Simulation summary

At the DFT-PBEsol level, Sr2LaO3F (P4/nmm) shows an average electron effective mass of 0.47 mₑ.
According to DFT-r2SCAN, Li₃SrTcN₃ (R3̄) has an average electron effective mass of 1.80 mₑ.
At the mBEEF level, LiGaSnS₄ (I4̄) shows an average electron effective mass of 0.51 mₑ.
At the DFT-PBEsol level, Mg3ZnIn2P2N8 (P1) (on the lattice of Mg3ZnGa2P2N8) shows an average electron effective mass of 0.32 mₑ.
At the DFT-r2SCAN level, Ag₅SbS₄Br₂ (Amm2) shows an average electron effective mass of 0.25 mₑ.
According to r2SCAN+rVV10, Cs₂HgSnCl₆ (Fm3̄m) has an average electron effective mass of 0.24 mₑ.
According to DFT-r2SCAN, PtP₂ (Pnnm) has an average electron effective mass of 0.31 mₑ.
According to r2SCAN+U+rVV10, RbTl₂MoCl₈ (P2/m) has an average electron effective mass of 2.00 mₑ.